Computed values

DFT (r2SCAN) run on monoclinic Ti3Cu2Zn (No. 10) finished: free-carrier plasma frequency = 3.26 eV, rms electron group velocity at EF = 3.31 ×10⁵ m/s, interconnect figure of merit ρλ = 16.9 ×10⁻¹⁶ Ω m², plasma frequency along the direction where it is lowest = 2.41 eV, highest plasma frequency ωp in any direction = 4.04 eV, resistivity scaling figure of merit ρλ for the best axis = 12.5 ×10⁻¹⁶ Ω m²
DFT (r2SCAN) run on tetragonal VGaAl (No. 139) finished: free-carrier plasma frequency = 4.22 eV, rms electron group velocity at EF = 5.39 ×10⁵ m/s, interconnect figure of merit ρλ = 15.4 ×10⁻¹⁶ Ω m², plasma frequency along the direction where it is lowest = 2.09 eV, highest plasma frequency ωp in any direction = 4.95 eV, resistivity scaling figure of merit ρλ for the best axis = 11.1 ×10⁻¹⁶ Ω m²
DFT (r2SCAN) run on tetragonal ScMg3 (No. 123) finished: free-carrier plasma frequency = 4.64 eV, rms electron group velocity at EF = 5.10 ×10⁵ m/s, interconnect figure of merit ρλ = 13.0 ×10⁻¹⁶ Ω m², plasma frequency along the direction where it is lowest = 4.31 eV, highest plasma frequency ωp in any direction = 5.25 eV, resistivity scaling figure of merit ρλ for the best axis = 11.8 ×10⁻¹⁶ Ω m²
r²SCAN+rVV10 run on orthorhombic SrInP (No. 62) finished: free-carrier plasma frequency = 1.12 eV, rms electron group velocity at EF = 4.05 ×10⁵ m/s, interconnect figure of merit ρλ = 174 ×10⁻¹⁶ Ω m², plasma frequency along the direction where it is lowest = 0.85 eV, highest plasma frequency ωp in any direction = 1.51 eV, resistivity scaling figure of merit ρλ for the best axis = 109 ×10⁻¹⁶ Ω m²
DFT (r2SCAN) run on tetragonal Pd9AgAl2 (No. 123) finished: free-carrier plasma frequency = 4.11 eV, rms electron group velocity at EF = 3.53 ×10⁵ m/s, interconnect figure of merit ρλ = 12.3 ×10⁻¹⁶ Ω m², plasma frequency along the direction where it is lowest = 3.94 eV, highest plasma frequency ωp in any direction = 4.20 eV, resistivity scaling figure of merit ρλ for the best axis = 12.1 ×10⁻¹⁶ Ω m²
DFT (r2SCAN) run on rhombohedral BaAg2Ga (No. 166) finished: free-carrier plasma frequency = 5.02 eV, rms electron group velocity at EF = 7.21 ×10⁵ m/s, interconnect figure of merit ρλ = 16.1 ×10⁻¹⁶ Ω m², plasma frequency along the direction where it is lowest = 1.80 eV, highest plasma frequency ωp in any direction = 6.02 eV, resistivity scaling figure of merit ρλ for the best axis = 11.5 ×10⁻¹⁶ Ω m²
DFT (r2SCAN) run on hexagonal Cu3Ga (No. 194) finished: free-carrier plasma frequency = 8.08 eV, rms electron group velocity at EF = 10.1 ×10⁵ m/s, interconnect figure of merit ρλ = 8.06 ×10⁻¹⁶ Ω m², plasma frequency along the direction where it is lowest = 7.60 eV, highest plasma frequency ωp in any direction = 8.97 eV, resistivity scaling figure of merit ρλ for the best axis = 6.69 ×10⁻¹⁶ Ω m²
DFT (r2SCAN) run on La8Rh2C (C2/m) finished: free-carrier plasma frequency = 1.91 eV, rms electron group velocity at EF = 2.20 ×10⁵ m/s, interconnect figure of merit ρλ = 32.0 ×10⁻¹⁶ Ω m², plasma frequency along the direction where it is lowest = 1.51 eV, highest plasma frequency ωp in any direction = 2.31 eV, resistivity scaling figure of merit ρλ for the best axis = 23.2 ×10⁻¹⁶ Ω m²
r²SCAN+rVV10 run on C24H12Cl4N4O2S8 (P-1) finished: free-carrier plasma frequency = 1.02 eV, rms electron group velocity at EF = 2.32 ×10⁵ m/s, interconnect figure of merit ρλ = 118 ×10⁻¹⁶ Ω m², plasma frequency along the direction where it is lowest = 0.05 eV, highest plasma frequency ωp in any direction = 1.74 eV, resistivity scaling figure of merit ρλ for the best axis = 41.4 ×10⁻¹⁶ Ω m²
DFT (r2SCAN) run on tetragonal ScPd14Cu (No. 123) finished: free-carrier plasma frequency = 4.75 eV, rms electron group velocity at EF = 3.37 ×10⁵ m/s, interconnect figure of merit ρλ = 8.96 ×10⁻¹⁶ Ω m², plasma frequency along the direction where it is lowest = 4.23 eV, highest plasma frequency ωp in any direction = 4.99 eV, resistivity scaling figure of merit ρλ for the best axis = 8.39 ×10⁻¹⁶ Ω m²
DFT (r2SCAN) run on FeSi-type chromium monosilicide finished: free-carrier plasma frequency = 1.99 eV, rms electron group velocity at EF = 2.22 ×10⁵ m/s, transport spin polarisation = -15 %
DFT (r2SCAN) run on tetragonal La3YAg4 (No. 123) finished: free-carrier plasma frequency = 4.57 eV, rms electron group velocity at EF = 5.39 ×10⁵ m/s, interconnect figure of merit ρλ = 13.2 ×10⁻¹⁶ Ω m², plasma frequency along the direction where it is lowest = 4.03 eV, highest plasma frequency ωp in any direction = 4.82 eV, resistivity scaling figure of merit ρλ for the best axis = 11.9 ×10⁻¹⁶ Ω m²
DFT (r2SCAN) run on RuAsO4 (I41md) finished: free-carrier plasma frequency = 0.77 eV, rms electron group velocity at EF = 1.64 ×10⁵ m/s, interconnect figure of merit ρλ = 163 ×10⁻¹⁶ Ω m², plasma frequency along the direction where it is lowest = 0.59 eV, highest plasma frequency ωp in any direction = 0.84 eV, resistivity scaling figure of merit ρλ for the best axis = 140 ×10⁻¹⁶ Ω m²
DFT (r2SCAN) run on orthorhombic Hf2ZrGe (No. 63) finished: free-carrier plasma frequency = 3.35 eV, rms electron group velocity at EF = 3.63 ×10⁵ m/s, interconnect figure of merit ρλ = 16.2 ×10⁻¹⁶ Ω m², plasma frequency along the direction where it is lowest = 2.13 eV, highest plasma frequency ωp in any direction = 4.42 eV, resistivity scaling figure of merit ρλ for the best axis = 9.40 ×10⁻¹⁶ Ω m²
DFT (r2SCAN) run on Ti4C3P (P63/mmc) finished: free-carrier plasma frequency = 3.63 eV, rms electron group velocity at EF = 4.32 ×10⁵ m/s, interconnect figure of merit ρλ = 17.1 ×10⁻¹⁶ Ω m², plasma frequency along the direction where it is lowest = 2.34 eV, highest plasma frequency ωp in any direction = 4.12 eV, resistivity scaling figure of merit ρλ for the best axis = 13.2 ×10⁻¹⁶ Ω m²
DFT (r2SCAN) run on hexagonal YIr3Cu2 (No. 191) finished: free-carrier plasma frequency = 3.24 eV, rms electron group velocity at EF = 3.41 ×10⁵ m/s, interconnect figure of merit ρλ = 17.5 ×10⁻¹⁶ Ω m², plasma frequency along the direction where it is lowest = 3.08 eV, highest plasma frequency ωp in any direction = 3.31 eV, resistivity scaling figure of merit ρλ for the best axis = 16.8 ×10⁻¹⁶ Ω m²
DFT (r2SCAN) run on TaNbIr6 (P4/mmm) finished: free-carrier plasma frequency = 5.24 eV, rms electron group velocity at EF = 7.37 ×10⁵ m/s, interconnect figure of merit ρλ = 14.2 ×10⁻¹⁶ Ω m², plasma frequency along the direction where it is lowest = 5.19 eV, highest plasma frequency ωp in any direction = 5.33 eV, resistivity scaling figure of merit ρλ for the best axis = 13.8 ×10⁻¹⁶ Ω m²
DFT (r2SCAN) run on ScCo4Al3 (P4/mmm) finished: free-carrier plasma frequency = 3.29 eV, rms electron group velocity at EF = 5.37 ×10⁵ m/s, interconnect figure of merit ρλ = 25.0 ×10⁻¹⁶ Ω m², plasma frequency along the direction where it is lowest = 2.44 eV, highest plasma frequency ωp in any direction = 3.65 eV, resistivity scaling figure of merit ρλ for the best axis = 20.8 ×10⁻¹⁶ Ω m²
DFT (r2SCAN) run on monoclinic Eu5O4(SeO3)2I3 (No. 12) finished: free-carrier plasma frequency = 0.49 eV, rms electron group velocity at EF = 0.52 ×10⁵ m/s, interconnect figure of merit ρλ = 148 ×10⁻¹⁶ Ω m², plasma frequency along the direction where it is lowest = 0.16 eV, highest plasma frequency ωp in any direction = 0.77 eV, resistivity scaling figure of merit ρλ for the best axis = 75.2 ×10⁻¹⁶ Ω m²
DFT (r2SCAN) run on monoclinic Y6PtS5 (No. 12) finished: free-carrier plasma frequency = 1.94 eV, rms electron group velocity at EF = 3.46 ×10⁵ m/s, interconnect figure of merit ρλ = 47.4 ×10⁻¹⁶ Ω m², plasma frequency along the direction where it is lowest = 1.78 eV, highest plasma frequency ωp in any direction = 2.10 eV, resistivity scaling figure of merit ρλ for the best axis = 40.9 ×10⁻¹⁶ Ω m²
DFT (r2SCAN) run on rhombohedral La8O5N3 (No. 166) finished: free-carrier plasma frequency = 4.95 eV, rms electron group velocity at EF = 7.04 ×10⁵ m/s, interconnect figure of merit ρλ = 14.8 ×10⁻¹⁶ Ω m², plasma frequency along the direction where it is lowest = 4.84 eV, highest plasma frequency ωp in any direction = 5.00 eV, resistivity scaling figure of merit ρλ for the best axis = 14.6 ×10⁻¹⁶ Ω m²
r²SCAN+U+rVV10 run on TlCrBrCl2 (P4/mmm) finished: free-carrier plasma frequency = 2.35 eV, rms electron group velocity at EF = 5.67 ×10⁵ m/s, interconnect figure of merit ρλ = 53.0 ×10⁻¹⁶ Ω m², plasma frequency along the direction where it is lowest = 2.32 eV, highest plasma frequency ωp in any direction = 2.41 eV, resistivity scaling figure of merit ρλ for the best axis = 51.9 ×10⁻¹⁶ Ω m²
r²SCAN+rVV10 run on orthorhombic RhBi3 (No. 62) finished: free-carrier plasma frequency = 3.42 eV, rms electron group velocity at EF = 4.83 ×10⁵ m/s, interconnect figure of merit ρλ = 21.4 ×10⁻¹⁶ Ω m², plasma frequency along the direction where it is lowest = 2.81 eV, highest plasma frequency ωp in any direction = 4.22 eV, resistivity scaling figure of merit ρλ for the best axis = 14.9 ×10⁻¹⁶ Ω m²
DFT (r2SCAN) run on cubic Mn3GaC (No. 221) finished: free-carrier plasma frequency = 2.30 eV, rms electron group velocity at EF = 2.39 ×10⁵ m/s, interconnect figure of merit ρλ = 23.5 ×10⁻¹⁶ Ω m²
DFT (r2SCAN) run on tetragonal Sc2CoAgC (No. 123) finished: free-carrier plasma frequency = 2.91 eV, rms electron group velocity at EF = 3.80 ×10⁵ m/s, interconnect figure of merit ρλ = 24.1 ×10⁻¹⁶ Ω m², plasma frequency along the direction where it is lowest = 2.83 eV, highest plasma frequency ωp in any direction = 2.94 eV, resistivity scaling figure of merit ρλ for the best axis = 24.0 ×10⁻¹⁶ Ω m²
r²SCAN+rVV10 run on monoclinic Ba4IrAuI2 (No. 10) finished: free-carrier plasma frequency = 2.68 eV, rms electron group velocity at EF = 3.95 ×10⁵ m/s, interconnect figure of merit ρλ = 28.6 ×10⁻¹⁶ Ω m², plasma frequency along the direction where it is lowest = 1.69 eV, highest plasma frequency ωp in any direction = 3.17 eV, resistivity scaling figure of merit ρλ for the best axis = 21.9 ×10⁻¹⁶ Ω m²
r²SCAN+rVV10 run on trigonal Ba2YSe3 (No. 164) finished: free-carrier plasma frequency = 2.97 eV, rms electron group velocity at EF = 6.19 ×10⁵ m/s, interconnect figure of merit ρλ = 35.2 ×10⁻¹⁶ Ω m², plasma frequency along the direction where it is lowest = 1.62 eV, highest plasma frequency ωp in any direction = 3.45 eV, resistivity scaling figure of merit ρλ for the best axis = 26.3 ×10⁻¹⁶ Ω m²
DFT (r2SCAN) run on tetragonal ordered Hf0.5Ti1.5Pd (No. 99) finished: free-carrier plasma frequency = 4.23 eV, rms electron group velocity at EF = 4.34 ×10⁵ m/s, interconnect figure of merit ρλ = 12.5 ×10⁻¹⁶ Ω m², plasma frequency along the direction where it is lowest = 3.47 eV, highest plasma frequency ωp in any direction = 4.56 eV, resistivity scaling figure of merit ρλ for the best axis = 10.9 ×10⁻¹⁶ Ω m²
DFT (r2SCAN) run on tetragonal Zr5Si2Sb (No. 140) finished: free-carrier plasma frequency = 2.45 eV, rms electron group velocity at EF = 2.33 ×10⁵ m/s, interconnect figure of merit ρλ = 21.1 ×10⁻¹⁶ Ω m², plasma frequency along the direction where it is lowest = 2.30 eV, highest plasma frequency ωp in any direction = 2.71 eV, resistivity scaling figure of merit ρλ for the best axis = 16.2 ×10⁻¹⁶ Ω m²
DFT (r2SCAN) run on Mg2AgGaAl (P21/m) finished: free-carrier plasma frequency = 5.33 eV, rms electron group velocity at EF = 9.25 ×10⁵ m/s, interconnect figure of merit ρλ = 16.7 ×10⁻¹⁶ Ω m², plasma frequency along the direction where it is lowest = 4.38 eV, highest plasma frequency ωp in any direction = 5.82 eV, resistivity scaling figure of merit ρλ for the best axis = 14.5 ×10⁻¹⁶ Ω m²
DFT (r2SCAN) run on Sc4P2SeS (I-4m2) finished: free-carrier plasma frequency = 4.41 eV, rms electron group velocity at EF = 6.16 ×10⁵ m/s, interconnect figure of merit ρλ = 16.3 ×10⁻¹⁶ Ω m², plasma frequency along the direction where it is lowest = 3.50 eV, highest plasma frequency ωp in any direction = 4.80 eV, resistivity scaling figure of merit ρλ for the best axis = 14.1 ×10⁻¹⁶ Ω m²
DFT (r2SCAN) run on tetragonal Sr4Au3Bi (No. 139) finished: free-carrier plasma frequency = 3.43 eV, rms electron group velocity at EF = 4.98 ×10⁵ m/s, interconnect figure of merit ρλ = 23.0 ×10⁻¹⁶ Ω m², plasma frequency along the direction where it is lowest = 3.25 eV, highest plasma frequency ωp in any direction = 3.51 eV, resistivity scaling figure of merit ρλ for the best axis = 21.9 ×10⁻¹⁶ Ω m²